First-principles data

| compound | symmetry | theory | heat of formation [eV atom⁻¹] | observed |
|---|---|---|---|---|
| MoRb2O4 | C2/m | DFT-r2SCAN | -2.27 | formation enthalpy -1493.7 kJ/mol |